First-principles data

r2SCAN with HSE06 band edges gives a N_P center in SrP2 (space group P21/c) (lattice site 4e (0.29, 0.63, 0.93), growth environment where the defect forms most readily) a formation energy with Fermi level at valence band top (charge +1) of 1.46 eV, a formation energy with Fermi level at valence band top (charge 0) of 1.56 eV, a formation energy with Fermi level at valence band top (charge -1) of 3.29 eV and a formation energy with Fermi level at valence band top (charge -2) of 4.40 eV. r2SCAN with HSE06 band edges gives a Mg_In center in spinel AgIn5S8 (4c site (0.25, 0.25, 0.25), most favorable growth conditions for this defect) (remark: further charges may be stable) a formation energy with Fermi level at valence band top (charge +3) of 1.47 eV, a formation energy with Fermi level at valence band top (charge +2) of 0.89 eV, a formation energy with Fermi level at valence band top (charge +1) of 0.65 eV and a formation energy with Fermi level at valence band top (charge -1) of 1.01 eV. r2SCAN with HSE06 band edges predicts that N on Bi's site in half-Heusler YPdBi (space group F-43m) (in the growth that favours it most) (remark: further charges may be stable) has a formation energy with Fermi level at valence band top (charge -1) of 4.25 eV. r2SCAN+rVV10 with HSE06 band edges predicts that a S_Se center in tetraindium triselenide (space group Pnnm) (Wyckoff site 4g, x = 0.35, y = 0.1, z = 0, growth conditions minimizing the defect's E_form) has a formation energy with Fermi level at valence band top (charge 0) of 0.06 eV. r2SCAN+rVV10 with HSE06 band edges gives a Mo_i center in WMoS4 (space group P-6m2) (defect formation energy minimized over growth conditions) (remark: further charges may be stable) a formation energy with Fermi level at valence band top (charge +3) of 2.34 eV, a formation energy with Fermi level at valence band top (charge +2) of 2.82 eV, a formation energy with Fermi level at valence band top (charge +1) of 3.69 eV, a formation energy with Fermi level at valence band top (charge 0) of 4.86 eV, a formation energy with Fermi level at valence band top (charge -1) of 5.86 eV and a formation energy with Fermi level at valence band top (charge -2) of 7.87 eV. r2SCAN+rVV10 with HSE06 band edges predicts that a V_O center in ruthenium tetracarbonyl (space group Ibam) (Wyckoff position 8j (0.09, 0.4, 0), chemical potential limit giving the lowest defect formation energy) has a formation energy with Fermi level at valence band top (charge 0) of 2.95 eV, a formation energy with Fermi level at valence band top (charge -1) of 4.03 eV and a formation energy with Fermi level at valence band top (charge -2) of 5.72 eV. r2SCAN with HSE06 band edges gives a V_O center in K3MnCrO8 (space group R3m) (9b lattice site, (x, y, z) = (0.18, 0.82, 0.3), host decomposition phases as chemical reservoirs) (remark: further charges may be stable) a formation energy with Fermi level at valence band top (charge +1) of -0.48 eV. r2SCAN with HSE06 band edges gives a N_Se center in Cu2CdSiSeS3 (space group Cm) (defect formation energy minimized over growth conditions) (remark: further charges may be stable) a formation energy with Fermi level at valence band top (charge 0) of 3.11 eV and a formation energy with Fermi level at valence band top (charge -1) of 3.67 eV.